Formula & Space group & Case & Theory & Remark & Result \\
\hline
hexagonal NiAlTaO6 & P6_322 & - & r2SCAN+U & - & J_s 0.00 T \\
tetragonal Y2NbIr4Ga3 & P-4m2 & - & DFT-r2SCAN & - & occupation n_4d per Y atom 1.8; Y 4d-band center vs. E_F (occupied states) -2.74 eV; occupation n_4d per Nb atom 4.1; Nb 4d-band center vs. E_F (occupied states) -2.96 eV; occupation n_5d per Ir atom 8.0; Ir 5d-band center vs. E_F (occupied states) -2.89 eV \\
orthorhombic Na2Mg2RuH8 & Pbam & p-type carriers & HSE06 with spin–orbit coupling & - & thermoelectric power at 900 K and a carrier density of 1e+18 cm⁻³ 785 μV K⁻¹; thermoelectric power at 900 K and a carrier density of 1e+19 cm⁻³ 586 μV K⁻¹; thermoelectric power at 900 K and a carrier density of 1e+20 cm⁻³ 388 μV K⁻¹; thermoelectric power at 900 K and a carrier density of 1e+21 cm⁻³ 192 μV K⁻¹ \\
trigonal RbBiMnF6 & P312 & - & r2SCAN+U & - & m_n* parallel to the (001) plane 1.1 mₑ; electron effective mass along [001] 1.2 mₑ \\
hexagonal Cs2GeO3(10-10) slab & P6_3 & - & DFT-PBEsol & - & surface formation energy 0.14 J/m2 \\
tetragonal NbVRh6 & P4/mmm & - & DFT-r2SCAN & - & small-sphere absorption in water over the 400–700 nm range 6.3 μm²/μm³; small-sphere absorption in water over the 700–1350 nm range 2.1 μm²/μm³ \\
trigonal TlLaMgBr6 & P-31c & - & r2SCAN+rVV10 & - & asymmetry parameter of the electric field gradient at Mg 0.00; Mg NQCC (absolute value) 0.666 MHz; max. NQR freq. (Mg) 0.200 MHz; Br-site V_zz -9.55 ×10²¹ V/m²; asymmetry parameter of the electric field gradient at Br 0.62; Br NQCC (absolute value) 71.3 MHz \\
sinoite (Si2N2O) & - & O-F pair (O_{N}–F_{O}) & PBE0 & - & association energy (positive = bound) for F_{O}^{+1} + O_{N}^{+1} -> (F_{O}–O_{N})^{+2} -0.60 eV; association energy (positive = bound) for F_{O}^{-1} + O_{N}^{+1} -> (F_{O}–O_{N})^{0} 1.99 eV; association energy (positive = bound) for F_{O}^{-1} + O_{N}^{-1} -> (F_{O}–O_{N})^{-2} 0.41 eV \\
monoclinic RbZnMnCl5 & C2/c & - & r2SCAN+U+rVV10 & - & magnetic moment per atom 0.00 Bohr magnetons per atom \\
tetragonal Pd5AgGa & P4/mmm & - & DFT-r2SCAN & - & Ag-site V_zz 1.23 ×10²¹ V/m²; asymmetry parameter of the electric field gradient at Ag 0.00; Ga-site V_zz -0.33 ×10²¹ V/m²; asymmetry parameter of the electric field gradient at Ga 0.00; Ga NQCC (absolute value) 1.35 MHz; max. NQR freq. (Ga) 0.675 MHz \\
hexagonal CaMgGe & P-62m & +2.4% uniaxial strain along [0001] & DFT-r2SCAN & - & unit-cell parameter a 7.273 Å; unit cell dimension c 4.584 Å; density ρ 3.250 g/cm^3; average nearest-neighbor distance 2.891 Å; shortest Mg–X distance (X in the first shell) 2.767 Å; longest center-to-vertex distance in the Mg coordination polyhedron 3.531 Å \\
CaPtTeO6 & P-31c & - & DFT-r2SCAN & - & effective mass of electrons 4.00 mₑ \\
orthorhombic CaNb2O6 & Pbcn & - & r2SCAN0 & - & computed minimum direct energy gap 6.63 eV \\
tetragonal Ba5Ga & P4/mmm & - & DFT-PBEsol & - & cell volume per atom 48.6 Å3/atom \\
tetragonal Y2PdAg & P4/mmm & neutral Pd-on-Y antisite (Pd_{Y}), 32-atom cell & WC & - & D(E) averaged from about 0.4 eV below to about 0.4 eV above E_F 0.691 states/eV per atom \\
tetragonal BaMg4 & I4/mmm & - & DFT-r2SCAN & - & Mg NQCC (absolute value) 2.77 MHz; max. NQR freq. (Mg) 0.789 MHz \\
NiCoMnF6 & P42nm & - & r2SCAN+U shifted to the HSE06 gap & - & E_onset (direct absorption, α = 1/μm) 5.15 eV; computed energy difference ΔE (absorption onset minus band gap) 0.29 eV; E_onset (direct absorption, α = 10/μm) 5.29 eV; direct-transition absorption coefficient α(589 nm) 0.00 per μm; ideal solar cell efficiency η (thickness L = 0.5 μm, direct absorption) 0.0 % \\
orthorhombic Ba2(CO3)F2 & Pbcn & - & DFT-r2SCAN & - & F-site V_zz -0.91 ×10²¹ V/m²; asymmetry parameter of the electric field gradient at F 0.80 \\
monoclinic Cu4SnPbS6 & Cm & - & DFT-PBEsol & - & Θ_D (elastic) 254.3 K \\
Ba2YO3Br & P4/nmm & - & DFT-r2SCAN & - & energy above the hull (EAH) 0.0 meV per atom; crystal binding energy relative to isolated atoms 5.75 eV/atom; density ρ 5.46 g/cm^3 \\
CaVGe3 & P63/mmc & - & DFT-r2SCAN & - & magnetic moment per atom 0.00 Bohr magnetons per atom \\
trigonal Na2AcIrH8 & P-3m1 & - & DFT-r2SCAN & - & computed E_g 2.75 eV \\
orthorhombic HgGaAsBr2 & Fddd & - & r2SCAN+rVV10 & - & density ρ 5.90 g/cm^3; formation energy ΔE_cp relative to the most competing phases 13 meV per atom; crystal binding energy relative to isolated atoms 2.54 eV/atom \\
monoclinic NaBeInF4 & P2_1/m & - & r2SCAN+rVV10 & - & effective hole mass for density of states calculations 3.1 mₑ; effective valence band density of states (300 K) 1.4e+20 per cm³; energy offset between the first and second valence bands 1.71 eV \\
Hf2SnSe6 & P-31m & - & BEEF-vdW & - & heat of formation -0.95 eV/atom \\
tetragonal NaHI2 & I4/mcm & - & DFT-HSE06 & - & computed E_g 4.02 eV \\
tetragonal CrPd3Pt4 & I4/mmm & - & DFT-r2SCAN & - & average Bader volume of Cr 9.5 Å3; average Bader volume of Pd 14.2 Å3; average Bader volume of Pt 16.8 Å3 \\
tetragonal SrVP & P4/nmm & - & r2SCAN with spin–orbit coupling & - & orbital magnetic moment of vanadium with spins along c -0.015 μB; m_L(V) with spins along the a direction -0.013 μB \\
orthorhombic Zr4GaN2(100) slab & Cmcm & Zr4GaN2-terminated, with Zr4GaN2 beneath & DFT-r2SCAN & - & displacement of surface gallium atoms away from the middle of the slab 0.15 Å; displacement of surface nitrogen atoms away from the middle of the slab -0.22 Å \\
monoclinic Ta2WN3 & Cm & - & DFT (LDA) & doubtful: it includes the strain energy of another functional's geometry & heat of formation -1.22 eV/atom \\
Ba2Mg2Al5Ga & C222 & - & DFT-r2SCAN & - & D(E) averaged from about 0.4 eV below to about 0.4 eV above E_F 0.349 states/eV per atom; maximum phonon frequency at Γ (simulation cell) 321.1 cm⁻¹; mixing enthalpy with respect to I-4m2 BaMgGa3 and I-4m2 BaMgAl3 17.02 meV per atom \\
baddeleyite (ZrO2) & - & Sr replacing Zr (Sr_{Zr}) & DFT-HSE06 & the host may rearrange around Sr_Zr(+2); the host may rearrange around Sr_Zr(0) & E(0/+2) - E_VBM 0.35 eV; E_CBM - E(0/+2) 4.86 eV \\